First-principles data

Q: What does r²SCAN + SOC give for holes in Ca2Ge in Pnma (remark: The undoped crystal's own electrons and holes change the coefficient by 10 μV/K or more up to 10¹⁸ per cm³ at 600 K and up to 10¹⁹ at 900 K, and the second set's often at heavier doping and lower temperature too. Those values, of which some even have their sign reversed, hang on the gap, and on giving electrons and holes the same relaxation time. r2SCAN usually makes a gap too narrow. HSE06 gives these bands a gap of 0.74 eV)?
A: The highest power factor over relaxation time (300 K) is 5.4 ×10¹⁰ W/(m K² s), the highest power factor over relaxation time (600 K) is 12 ×10¹⁰ W/(m K² s) and the highest power factor over relaxation time (900 K) is 17 ×10¹⁰ W/(m K² s).

Task: estimate the r²SCAN + SOC result for electrons in BaZnOTe in P63mc.
Answer: highest power factor over relaxation time (300 K) 12 ×10¹⁰ W/(m K² s), highest power factor over relaxation time (600 K) 40 ×10¹⁰ W/(m K² s) and highest power factor over relaxation time (900 K) 74 ×10¹⁰ W/(m K² s)

Task: estimate the HSE06 + SOC result for electrons in brucite Mg(OH)2 in P-3m1.
Answer: highest power factor over relaxation time (300 K) 2.8 ×10¹⁰ W/(m K² s), highest power factor over relaxation time (600 K) 7.8 ×10¹⁰ W/(m K² s) and highest power factor over relaxation time (900 K) 14 ×10¹⁰ W/(m K² s)

Task: estimate the r²SCAN + SOC result for n-type conduction in ScSbSe3 in #160 (remark: The undoped crystal's own electrons and holes change the coefficient by 10 μV/K or more up to 10¹⁸ per cm³ at 900 K, and the second set's often at heavier doping and lower temperature too. Those values hang on the gap, and on giving electrons and holes the same relaxation time. r2SCAN usually makes a gap too narrow. HSE06 gives these bands a gap of 0.98 eV).
Answer: highest power factor over relaxation time (with a coefficient of at least 100 microvolt per K, 300 K) 3.2 ×10¹⁰ W/(m K² s)

Task: estimate the HSE06 + SOC result for hole-type charge carriers in GaZr2P3O12 in #167 (remark: The holes are so heavy that they may hop rather than move in bands, which the calculation assumes).
Answer: highest power factor over relaxation time (300 K) 4.5 ×10¹⁰ W/(m K² s), highest power factor over relaxation time (600 K) 3.1 ×10¹⁰ W/(m K² s) and highest power factor over relaxation time (900 K) 2.3 ×10¹⁰ W/(m K² s)

Q: What does r²SCAN + SOC give for hole-type charge carriers in zinc-blende ZnS in #216?
A: The highest power factor over relaxation time (300 K) is 17 ×10¹⁰ W/(m K² s), the highest power factor over relaxation time (600 K) is 48 ×10¹⁰ W/(m K² s) and the highest power factor over relaxation time (900 K) is 86 ×10¹⁰ W/(m K² s).

Q: What does r²SCAN + SOC give for n-type conduction in SrTiP2O8 in #15?
A: The highest power factor over relaxation time (300 K) is 15 ×10¹⁰ W/(m K² s), the highest power factor over relaxation time (600 K) is 17 ×10¹⁰ W/(m K² s) and the highest power factor over relaxation time (900 K) is 16 ×10¹⁰ W/(m K² s).

Q: What does HSE06 + SOC give for holes in AgCuS in Cmcm?
A: The highest power factor over relaxation time (300 K) is 9.0 ×10¹⁰ W/(m K² s), the highest power factor over relaxation time (600 K) is 28 ×10¹⁰ W/(m K² s) and the highest power factor over relaxation time (900 K) is 51 ×10¹⁰ W/(m K² s).

Q: What does HSE06 + SOC give for n-type conduction in antimony(III) sulfide in #14?
A: The highest power factor over relaxation time (with a coefficient of at least 100 microvolt per K, 600 K) is 14 ×10¹⁰ W/(m K² s).

Q: What does HSE06 + SOC give for holes in Ba2HfTe2S2 in I4/mmm?
A: The highest power factor over relaxation time (with a coefficient of at least 100 microvolt per K, 300 K) is 3.9 ×10¹⁰ W/(m K² s).

Q: What does r²SCAN + SOC give for hole-type charge carriers in SnNa3Si3O9F in #12 (remark: The holes are so heavy that they may hop rather than move in bands, which the calculation assumes)?
A: The highest power factor over relaxation time (300 K) is 5.4 ×10¹⁰ W/(m K² s), the highest power factor over relaxation time (600 K) is 6.1 ×10¹⁰ W/(m K² s) and the highest power factor over relaxation time (900 K) is 6.6 ×10¹⁰ W/(m K² s).

Q: What does HSE06 + SOC give for n-type conduction in ordered LiTa0.5Nb0.5O3 in #99?
A: The highest power factor over relaxation time (300 K) is 13 ×10¹⁰ W/(m K² s), the highest power factor over relaxation time (600 K) is 27 ×10¹⁰ W/(m K² s) and the highest power factor over relaxation time (900 K) is 41 ×10¹⁰ W/(m K² s).

Q: What does HSE06 + SOC give for hole-type charge carriers in FeMnTaGe in #216?
A: The highest power factor over relaxation time (300 K) is 11 ×10¹⁰ W/(m K² s), the highest power factor over relaxation time (600 K) is 33 ×10¹⁰ W/(m K² s) and the highest power factor over relaxation time (900 K) is 59 ×10¹⁰ W/(m K² s).

Task: estimate the r²SCAN + SOC result for hole-type charge carriers in Cd4OF6 in #137 (remark: The holes are so heavy that they may hop rather than move in bands, which the calculation assumes).
Answer: highest power factor over relaxation time (300 K) 13 ×10¹⁰ W/(m K² s), highest power factor over relaxation time (600 K) 13 ×10¹⁰ W/(m K² s) and highest power factor over relaxation time (900 K) 12 ×10¹⁰ W/(m K² s)

Q: What does HSE06 + SOC give for holes in Ca2OTe in P4/nmm?
A: The highest power factor over relaxation time (300 K) is 8.3 ×10¹⁰ W/(m K² s), the highest power factor over relaxation time (600 K) is 17 ×10¹⁰ W/(m K² s) and the highest power factor over relaxation time (900 K) is 27 ×10¹⁰ W/(m K² s).

Q: What does r²SCAN + SOC give for n-type conduction in ordered HgTe0.75S0.25 in #115 (remark: The undoped crystal's own electrons and holes change the coefficient by 10 μV/K or more up to 10¹⁸ per cm³ at 300 K, up to 10¹⁹ at 600 K and up to 10¹⁹ at 900 K, and the second set's often at heavier doping and lower temperature too. Those values hang on the gap, and on giving electrons and holes the same relaxation time. r2SCAN usually makes a gap too narrow)?
A: The highest power factor over relaxation time (300 K) is 1.4 ×10¹⁰ W/(m K² s), the highest power factor over relaxation time (600 K) is 3.8 ×10¹⁰ W/(m K² s) and the highest power factor over relaxation time (900 K) is 11 ×10¹⁰ W/(m K² s).